First-principles data

| crystal | functional | remark | surface stress change [N/m] |
|---|---|---|---|
| 2:1 CN:P mixed monolayer on the carbon face of cubic (3C) SiC(111) strained by −1% | DFT-PBEsol | counted from the hydrogen-terminated face | -5.17 |
| Si-polar 3C-SiC(111) surface with a mixed 2:1 F/Cl termination | DFT-PBEsol | counted from the hydrogen-terminated face | -0.621 |